With r2SCAN + SOC, we obtain for hole carriers in Ag2HgGeTe2Se2 [No. 42] (remark: The undoped crystal's own electrons and holes change the coefficient by 10 μV/K or more up to 10¹⁹ per cm³ at 300 K, up to 10²⁰ at 600 K and up to 10²⁰ at 900 K, and the second set's often at heavier doping and lower temperature too. Those values, of which some even have their sign reversed, hang on the overlap, and on giving electrons and holes the same relaxation time. r2SCAN can close a real gap. HSE06 gives these bands a gap of 0.20 eV) a peak τ-scaled power factor σS²/τ at room temperature under the constraint abs(S) ≥ 100 μV K⁻¹ of 14 ×10¹⁰ W/(m K² s).